Rb2CoNpO6 in I4/mmm | r²SCAN+U | Co–O nearest-neighbor distance 1.84 Å | Np–O nearest-neighbor distance 1.85 Å | Rb–O nearest-neighbor distance 2.86 Å
cubic cesium manganese fluoride | r²SCAN+U | average Bader volume of Cs 29.1 Å^3 | average Bader volume of Mn 10.2 Å^3 | average Bader volume of F 14.0 Å^3
AgPd₂Mg₆ in P-3m1, trigonal | DFT (r2SCAN) (remark: metallic, and in good metals electrons carry most of the heat) | bulk/shear modulus ratio 2.72 | speed of longitudinal sound waves 4.60 km/s | transverse acoustic velocity 2.28 km/s | average speed of sound 2.56 km/s | Debye temp. 291 K | glass limit of κ_lat 0.74 W/(m K)
Li₃SbS₄ (lithium thioantimonate) in I-42m, tetragonal | DFT (r2SCAN) | modulus of elasticity in shear 14.3 GPa | E-modulus 37.2 GPa | lateral contraction ratio ν 0.30 | ρ_calc 2.58 g/cm3 | K 31.5 GPa | universal anisotropy index A^U 1.1
chalcopyrite zinc tin nitride, temperature: 300 K | DFT (r2SCAN) | median phonon mean free path for heat conduction 180 nm | thermal-conductivity-weighted median phonon group velocity 3.5 km/s | median lifetime of heat-carrying phonons 53 ps
Cr₈Nb₃Ta in P3m1, trigonal | DFT (r2SCAN) | C11 358 GPa | C12 192 GPa | C13 186 GPa | C33 376 GPa | C44 59.3 GPa | C14 -0.2 GPa
V₃CrMg₂O₈ in R-3, rhombohedral | r²SCAN+U | bulk modulus B 180 GPa
Al5N2P3 in R3m | optB88-vdW | theoretical band-gap energy 0.0 eV
ZnMg₂Si₂ in P-1, triclinic | DFT (r2SCAN) | density of electronic states at εF 0.18 per eV per atom
In₂Ge₂Te₅ in P1, triclinic | r²SCAN+rVV10 | formation energy -0.2 eV atom⁻¹
AlNi₅ in Cmmm, orthorhombic | DFT (r2SCAN) | C_abs/V of a small sphere in water (400–700 nm) 16 μm²/μm³ | C_abs/V of a small sphere in water (700–1350 nm) 3.7 μm²/μm³
Co₂CaSiB in I4mm, tetragonal | DFT (r2SCAN) | C11 240 GPa | C12 75.8 GPa | C13 51.2 GPa | C33 76.8 GPa | C44 77.1 GPa | C66 120 GPa